Simulation summary

| Crystal | Symmetry | System | Theory | Result |
|---|---|---|---|---|
| ZnGa2SnN4 | Pmm2 | - | PET-OMat-S (machine-learned potential) | lowest Γ-point phonon frequency excluding acoustic modes (imaginary reported as negative) 114.3 1/cm; lattice thermal conductivity (κxx + κyy + κzz)/3 at 300 K 45.57 W/mK; Tr(κL)/3 at 300 K with zero isotopic mass variance 50.20 W/mK |
| Ba₂YOsO₆ | No. 225 | at T = 600 K | DFT (r2SCAN) | median mean free path Λ of thermal energy carriers 6.5 nm; median group velocity of heat-carrying phonons 2.9 km/s; median relaxation time τ of the heat carriers 3.3 ps |
| NbSeO5 | P1 | - | r2SCAN+rVV10 | effective mass mn* for electrons 14° away from [101̄] 2.2 m0; effective mass mn* for electrons 9° away from [111] 2.6 m0; effective mass mn* for electrons 24° away from [11̄0] 7.9 m0 |
| HoCu3Fe4O12 | Im-3 | - | DFT (r2SCAN) | antiferromagnetic ordering temperature in the absence of 4f moments 609 K; mean-field ordering temperature excluding 4f moments 845 K; θCW without 4f moments -885 K; magnon band width 100 meV; maximum spin wave speed c_max 31 km/s |